1. In8Bi (I4/mmm): DFT (r2SCAN) unscreened Drude plasma frequency ħω_p 7.76 eV, smallest principal Drude plasma energy ħω_p 7.64 eV, lowest bulk plasmon energy 11.11 eV, LSPR quality factor −ε′/ε″ (λ = 633 nm) 1.7, solar absorptance αs (opaque) 14 %, visible light transmittance of a 10 nm film 15 %
2. YZr₂Zn₆ (#191): DFT (r2SCAN) unscreened Drude plasma frequency ħω_p 4.04 eV, smallest principal Drude plasma energy ħω_p 3.57 eV, lowest bulk plasmon energy 14.67 eV, LSPR quality factor −ε′/ε″ (λ = 633 nm) 0.28, solar absorptance αs (opaque) 46 %, visible light transmittance of a 10 nm film 37 %